Simulation summary

Crystal & Space group & Functional & Result \\
\hline
Zr4HfRu & P4/mmm & r2SCAN+rVV10 & cell volume V (6 atoms) 125.1 Å³ \\
TaIrCo$_4$ & F$\bar{4}$3m, no. 216 & DFT-PBEsol & cell volume V (24 atoms) 284.7 Å³; volume per atom 11.86 Å³ \\
BaCd$_2$As$_2$ & I4/mmm, no. 139 & r2SCAN+rVV10 & cell volume V 260.7 Å³; number of atoms in the cell 10 \\
Zr$_3$Pd$_4$As$_4$ & I$\bar{4}$2m, no. 121 & DFT-r2SCAN & cell volume V 446.7 Å³; number of atoms in the cell 22; volume per atom 20.31 Å³ \\
HfTi$_2$Zr$_6$Ag$_3$ & Cmmm, no. 65 & DFT-r2SCAN & cell volume V (Z = 2) 492.4 Å³ \\
Mg$_2$ZnCd$_5$O$_8$ & Pm, no. 6 & WC & cell volume V 233.7 Å³; number of formula units Z 1; volume per atom 14.61 Å³ \\
3R-CuRhO$_2$ & - & DFT-PBE & cell volume V (hexagonal axes, 12 atoms) 147.1 Å³; volume per atom 12.26 Å³ \\
SrMn2PtTe6 & C2/m & DFT-r2SCAN & cell volume V 2280 Å³; number of formula units Z 8 \\
HfTiVN3 & P3m1 & PW91 & cell volume V 60.49 Å³; number of formula units Z 1; volume per atom 10.08 Å³ \\
vanadium aluminum carbide MAX phase & P6$_3$/mmc, no. 194 & SCAN+rVV10 & cell volume V (Z = 2) 93.55 Å³ \\
TaNb$_2$W$_2$Ti & Cmmm, no. 65 & GAM & cell volume V (Z = 2) 206.5 Å³ \\
YCuTe$_2$ & P2/m, no. 10 & DFT-PBEsol & cell volume V (Z = 2) 212.5 Å³ \\
TiAu$_4$ZnGa$_2$ & P4/mmm, no. 123 & DFT-r2SCAN & cell volume V 131.2 Å³; number of formula units Z 1 \\
MgPb$_2$ & Pnma, no. 62 & DFT-PBEsol & cell volume V (Z = 4) 326.4 Å³; volume per atom 27.20 Å³ \\
orthorhombic CaZrO3 & Pnma & DFT-PBEsol & cell volume V (Z = 4) 255.2 Å³ \\
Na$_2$Ba$_4$C$_{12}$H$_7$ & P$\bar{3}$m1, no. 164 & DFT-r2SCAN & cell volume V (25 atoms) 358.0 Å³ \\